{"compound": "InS", "space_group": "P63/mmc", "system": "sheet, 4 layers", "method": "PBE+D3(BJ)", "cleaving energy [J/m2]": 0.3}
{"compound": "CsSnBr2F", "space_group": "P21/c", "method": "r2SCAN+rVV10", "formation energy from the elements [eV per atom]": -1.8}
{"compound": "Li2Fe3O5", "space_group": "P1", "method": "r2SCAN+U", "density ρ [g/cc]": 4.65, "ΔE vs. competing phases [meV per atom]": 22}
{"compound": "AlP3O9", "space_group": "P21/c", "method": "r2SCAN+rVV10", "formation energy from the elements [eV per atom]": -2.6}
{"compound": "Cs2AgV2O7", "space_group": "Imm2", "method": "r²SCAN", "formation energy from the elements [eV per atom]": -2.1}
{"compound": "SrCrMoO7", "space_group": "Aem2", "method": "r²SCAN", "G-modulus [GPa]": 14.2, "Young's modulus [GPa]": 35}
{"compound": "Sr3PCl3", "space_group": "Pm-3m", "method": "r²SCAN", "density ρ [g/cc]": 3.04, "ΔE vs. competing phases [meV per atom]": -12, "energy of cohesion [eV per atom]": 4.16}
{"compound": "CsErSe4", "space_group": "P4/nbm", "system": "(100) surface, 6.1 Å film", "method": "MACE-MPA-0 (machine-learned potential)", "remark": "not the ground state", "surface formation energy [J/m2]": 0.4}